Simulation summary

## AgLaOSe (P3m1)
LDA results
cell volume V (4 atoms): 89.01 Å³
volume per atom: 22.25 Å³